* La2RuN3 (Immm): r2SCAN avg. spin mag. moment per Ru (own + induced) 1.89 μB